Computed values

Compound; Space group; Method; Calculated density [g/cc]; Formation energy with respect to competing phases [meV atom⁻¹]; Cohesion energy [eV/atom]; N(E_F) [per eV per atom]
ScFeGe; P-62m; DFT-r2SCAN; 5.87; 23; 4.76; 0.24